{"compound": "Ag2InGaO4", "space_group": "P-3m1", "system": "carriers: electrons", "method": "a model fitted to full electron-phonon transport (PBEsol, on bands fitted to HSE06's)", "peak directionally averaged thermoelectric power factor for electrons, predicted by a model fit to full matrix elements [μW/(cm K²)]": 6.4}
{"compound": "Ti5Nb2Mn9Zn2", "space_group": "P1, #1", "method": "r2SCAN", "incompressibility [GPa]": 81}
{"compound": "C7H11NO8Sr", "space_group": "P-1, #2", "method": "r2SCAN+rVV10", "magnitude of e²qQ/h at the N site [MHz]": 4.21, "frequency of the uppermost N NQR line [MHz]": 3.40}
{"compound": "KCd(CO3)F", "space_group": "P-6c2", "method": "r2SCAN", "maximum phonon frequency [cm^-1]": 1526, "highest LO phonon frequency at Γ [cm^-1]": 1526, "centroid of the phonon DOS [cm^-1]": 419, "Debye temperature θD from the average phonon frequency [K]": 804, "max. phononic bandgap width [cm^-1]": 352, "zero-point vibrational energy (ZPVE) [meV per atom]": 78.0}